Calculated properties

Calculations on Ag4F10Te (space group I4/m, tetragonal) with r2SCAN yield a log moment slope with log volume of 0.11 and a hydrostatic bulk modulus of 82.8 GPa.